1. Y2O2(O2) in C2/m, #12: the study of doping limits (r2SCAN, against HSE06's band edges) p-type pinning level E_pin − E_VBM 0.15 eV